Calculated properties

Cs2BiGaBr6 [C2/m, no. 12] by rev-vdW-DF2 -> cell volume 759.2 Å³, number of atoms in the cell 20
MgZrO3 [R3c, no. 161] by r2SCAN+U -> unit-cell volume (hexagonal axes, Z = 6) 344.7 Å³
CrFeH [Pmma, no. 51] by optB88-vdW -> volume of the unit cell (Z = 2) 47.34 Å³
Ta2GaB [P63/mmc, no. 194] by HISS+SOC -> conventional cell volume 117.6 Å³, number of atoms in the cell 8
HfMo3C2N2 [R-3m, no. 166] by DFT-HSE06 -> unit cell volume (hexagonal axes, 24 atoms) 251.7 Å³
Ti5Mo4Ni [P4/mmm, no. 123] by SOGGA -> unit-cell volume 147.7 Å³, number of formula units Z 1
Ag12Mo4O17 [P2/m] by r2SCAN+U -> unit cell volume 492.7 Å³, number of formula units Z 1
SnSi3CGe3 [Cm] by PET-OMat-S (machine-learned potential) -> unit cell volume (Z = 2) 319.6 Å³, volume per atom 19.97 Å³
rock-salt ZrN [Fm-3m, no. 225] by RPBE -> unit cell volume 98.88 Å³, number of atoms in the cell 8
BiTi2O2 [I4/mmm] by DFT-r2SCAN -> volume of the unit cell (Z = 2) 147.8 Å³, volume per atom 14.78 Å³
TiRuGe [Ima2, no. 46] by DFT-r2SCAN -> volume of the unit cell 533.5 Å³, number of atoms in the cell 36, volume per atom 14.82 Å³
Ba4SiBr4 [P-1, no. 2] by DFT-HSE06 -> unit-cell volume 398.1 Å³, number of formula units Z 1
211 MAX phase Nb2AlC by DFT-r2SCAN -> unit cell volume 116.4 Å³, number of formula units Z 2
V3Se2 [I4/mmm, no. 139] by rVV10 -> volume of the unit cell 170.6 Å³, number of atoms in the cell 10
WNiBe [Cmcm, no. 63] by DFT-r2SCAN -> unit cell volume (Z = 8) 267.1 Å³
Ac2Pd2Au [Cmmm] by DFT-r2SCAN -> cell volume 260.2 Å³, number of formula units Z 2
HgN2 [C2/m, no. 12] by DFT-PBEsol -> unit cell volume (Z = 2) 150.2 Å³
Ba3SrCaO5 [Cm] by HSEsol+SOC -> volume of the conventional unit cell 366.2 Å³, number of formula units Z 2
Mn3Ir3Sn2 [P4mm] by DFT-PBEsol -> unit-cell volume (Z = 1) 118.2 Å³
Zr6WPt [I4/mmm] by DFT-r2SCAN -> unit-cell volume (Z = 2) 331.9 Å³
BaCeCl5 [C2/c, no. 15] by r2SCAN+U -> volume of the unit cell 766.6 Å³, number of atoms in the cell 28
Ga4TeSeS2 [Pm] by HSE06+D3 -> unit cell volume (8 atoms) 201.5 Å³
In4AlN5 [I-4m2] by DFT-r2SCAN -> volume of the unit cell (20 atoms) 288.4 Å³
Cu2MgCl4 [Fmm2, no. 42] by GFN1-xTB (tight binding) -> unit-cell volume 656.7 Å³, number of formula units Z 4
In4BiSb3 [I4mm] by DFT-PBEsol -> volume of the unit cell 448.1 Å³, number of atoms in the cell 16, volume per atom 28.01 Å³
Ce3Ni3Sb4 [I-43d, no. 220] by r2SCAN+rVV10 -> cell volume V 844.0 Å³, number of atoms in the cell 40
SrO [P63/mmc, no. 194] by PET-OMAD-S (machine-learned potential) -> unit cell volume (Z = 2) 79.34 Å³, volume per atom 19.84 Å³
half-Heusler LiMgSb by DFT (LDA) -> volume of the conventional unit cell 277.2 Å³, number of atoms in the cell 12
Ga2AlSbAs2 [I-4m2, no. 119] by DFT-r2SCAN -> unit cell volume 297.2 Å³, number of atoms in the cell 12
ZnCdSe2 [P3m1] by DFT-PBE -> volume of the unit cell 106.6 Å³, number of formula units Z 1, volume per atom 26.65 Å³
NiAuCuIn [P42/mmc, no. 131] by DFT-PBEsol -> unit cell volume 116.4 Å³, number of formula units Z 2
TaNb2P3 [Cm, no. 8] by PET-OMat-S+D3(BJ) (machine-learned potential) -> unit cell volume 373.6 Å³, number of atoms in the cell 24